ZrSnSe4 [C2/m], sheet, 2 layers / r²SCAN+rVV10 / electron work function 6.18 eV
rocksalt zirconium nitride [#225], XPS N 1s signal, reference: TiN, in space group 225 / r²SCAN / XPS binding energy referenced to EF 397.32 eV / core-level shift 0.15 eV / core-level shift excluding final-state screening 0.16 eV / screening contribution to ΔEB -0.01 eV
Ag₂Ba₃S₄ [#12] / PBEsol, with HSE06's band energies / acoustic-phonon resistivity share ρac/ρ for electrons (nearest 5%) 0.00 % / electron momentum relaxation time 15 fs / μn from full matrix elements, maximum over axes 78 cm²/Vs / thermopower magnitude at an electron density of 10¹⁸ cm⁻³ from the same model 320 uV/K / DOS effective mass m*d of electrons with HSE06 band energies 0.34 mₑ / ρ_acoustic/ρ_total for holes, to the nearest 5% 0.00 %
InTe₅ [#8] / r²SCAN+rVV10 / color coordinate L* 90 / a* 0.00 / b* value -1 / chroma in the CIE L*a*b* colour space 2